With DFT (r2SCAN), we obtain for Dy₂SrO₄ (No. 62) a lattice thermal conductivity in its best direction at 600 K by the Boltzmann equation in r2SCAN of 3.63 W/(m K).